Simulation summary

r2SCAN+U gives Cr2W5O13 in P-1, No. 2 a ρ_calc of 9.04 g/cc and an energy relative to competing phases of 60 meV per atom. r2SCAN+rVV10 gives RbNaPb2Se3 in P1, No. 1 an E_form of -0.9 eV/atom. GFN1-xTB (tight binding) gives WNbS2Se2 in P3m1, No. 156 a mean density of states in a window of roughly ±0.4 eV centred on EF of 0.525 states/eV per atom. r2SCAN+rVV10 gives Rb2AgBiBr6 in I4/m a static k value of 11. HSE06@PBE predicts that a (010)-oriented ordered GeS0.2Te0.8 surface in Cm, No. 8 (slab thickness = 8.1 Å) has a valence band maximum below the vacuum level of 4.8 eV. PET-OMAD-S (machine-learned potential) predicts that HfTiC in R3m, No. 160 (remark: without LO-TO splitting) has a highest-frequency Γ mode without LO–TO splitting of 616 cm^-1. DFT-PBEsol predicts that In in R-3m has a mean density of states in a window of roughly ±0.4 eV centred on EF of 0.428 states/eV per atom. DFT (r2SCAN) predicts that antifluorite potassium hexachloropalladate(IV) has a ρ_calc of 2.84 g/cc, an energy relative to competing phases of -112 meV per atom and a cohesion energy of 2.91 eV/atom.